DFT results

1. Fe2Sc7Te2 (Imm2): DFT-r2SCAN (remark: metallic, and in good metals electrons carry most of the heat) K/μ 1.68, longitudinal sound velocity 5.16 km s⁻¹, transverse sound velocity 2.97 km s⁻¹, mean sound velocity v_m 3.30 km s⁻¹, Debye temperature (Θ_D) 352 K, minimum lattice thermal conductivity 0.79 W/(m K)
2. FeN (Pmmn): DFT-r2SCAN hole effective mass along b 0.85 m_e, m_h* along a 1.6 m_e, effective mass of holes in the c direction 3.2 m_e